r2SCAN+rVV10 predicts that Tl2YScS4 in P2/m has a density of states effective mass for electrons of 0.78 m_e, an effective density of states in the conduction band at 300 K of 1.7e+19 cm⁻³, a spacing of the two lowest CBs of 0.13 eV, a hole effective mass of 0.36 m_e, a density of states effective mass of holes of 0.42 m_e and an effective density of states at the valence band edge at 300 K of 6.9e+18 cm⁻³.

r²SCAN gives Y2Zn2Si3 in No. 63 an imaginary part of the interband dielectric function at 0.5 eV of 94, an imaginary part of the interband dielectric function at 0.75 eV of 63, an imaginary part of the interband dielectric function at 1 eV of 50, an imaginary part of the interband dielectric function at 1.25 eV of 36, an imaginary part of the interband dielectric function at 1.5 eV of 31 and an imaginary part of the interband dielectric function at 2 eV of 23.